First-principles data

PdPtZn (Pm, no. 6)
functional: r²SCAN
states at the Fermi level per eV per atom of its element (Pd 4d): 0.31
states at the Fermi level per eV per atom of its element (Pt 5d): 0.52
states at the Fermi level per eV per atom of its element (Zn 3d): 0.007

Sc6SbP3S2 (C2/m, no. 12)
functional: r²SCAN
states at the Fermi level per eV per atom of its element (Sc 3d): 0.52
states at the Fermi level per eV per atom of its element (Sb 5s): 0.002
states at the Fermi level per eV per atom of its element (Sb 5p): 0.13
states at the Fermi level per eV per atom of its element (P 3p): 0.061
states at the Fermi level per eV per atom of its element (S 3p): 0.057

Sc4BiSbN (Cmcm, no. 63)
functional: r²SCAN
states at the Fermi level per eV per atom of its element (Sc 3d): 1.04
states at the Fermi level per eV per atom of its element (Bi 6s): 0.008
states at the Fermi level per eV per atom of its element (Bi 6p): 0.10
states at the Fermi level per eV per atom of its element (Sb 5s): 0.007
states at the Fermi level per eV per atom of its element (Sb 5p): 0.10
states at the Fermi level per eV per atom of its element (N 2p): 0.064

Sc3Ni2PdSn3 (P-62m, no. 189)
functional: r²SCAN
states at the Fermi level per eV per atom of its element (Sc 3d): 0.38
states at the Fermi level per eV per atom of its element (Ni 3d): 0.31
states at the Fermi level per eV per atom of its element (Pd 4d): 0.13
states at the Fermi level per eV per atom of its element (Sn 5s): 0.036
states at the Fermi level per eV per atom of its element (Sn 5p): 0.19

Na2Cu2TiTe4 (C2/m, no. 12)
functional: r2SCAN+rVV10
states at the Fermi level per eV per atom of its element (Cu 3d): 0.068
states at the Fermi level per eV per atom of its element (Ti 3d): 0.44
states at the Fermi level per eV per atom of its element (Te 5s): 0.002
states at the Fermi level per eV per atom of its element (Te 5p): 0.15

PdAg4Sn (C2/m)
functional: r²SCAN
states at the Fermi level per eV per atom of its element (Pd 4d): 0.25
states at the Fermi level per eV per atom of its element (Ag 4d): 0.053
states at the Fermi level per eV per atom of its element (Sn 5s): 0.099
states at the Fermi level per eV per atom of its element (Sn 5p): 0.59

LaNiAs (P6_3/mmc, no. 194)
functional: r²SCAN
states at the Fermi level per eV per atom of its element (La 5d): 0.43
states at the Fermi level per eV per atom of its element (La 4f): 0.041
states at the Fermi level per eV per atom of its element (Ni 3d): 0.23
states at the Fermi level per eV per atom of its element (As 4s): 0.003
states at the Fermi level per eV per atom of its element (As 4p): 0.13

Y2FeNiSi4 (Amm2, no. 38)
functional: r²SCAN
states at the Fermi level per eV per atom of its element (Y 4d): 0.51
states at the Fermi level per eV per atom of its element (Fe 3d): 0.85
states at the Fermi level per eV per atom of its element (Ni 3d): 0.32
states at the Fermi level per eV per atom of its element (Si 3p): 0.19

Zn5Al (Amm2, no. 38)
functional: r²SCAN
states at the Fermi level per eV per atom of its element (Zn 3d): 0.009
states at the Fermi level per eV per atom of its element (Al 3p): 0.24

Rb2Pb2PaS6 (C2/m, no. 12)
functional: r2SCAN+rVV10
states at the Fermi level per eV per atom of its element (Pb 6s): 0.54
states at the Fermi level per eV per atom of its element (Pb 6p): 0.026
states at the Fermi level per eV per atom of its element (Pa 6d): 0.21
states at the Fermi level per eV per atom of its element (Pa 5f): 0.63
states at the Fermi level per eV per atom of its element (S 3p): 0.54

Li3Pa2USe6 (C2/m, no. 12)
functional: r²SCAN
states at the Fermi level per eV per atom of its element (Pa 6d): 0.33
states at the Fermi level per eV per atom of its element (Pa 5f): 1.27
states at the Fermi level per eV per atom of its element (U 6d): 0.66
states at the Fermi level per eV per atom of its element (U 5f): 0.32
states at the Fermi level per eV per atom of its element (Se 4p): 0.042

Ti5RhPt4 (P4/mmm, no. 123)
functional: r²SCAN
states at the Fermi level per eV per atom of its element (Ti 3d): 0.94
states at the Fermi level per eV per atom of its element (Rh 4d): 0.27
states at the Fermi level per eV per atom of its element (Pt 5d): 0.21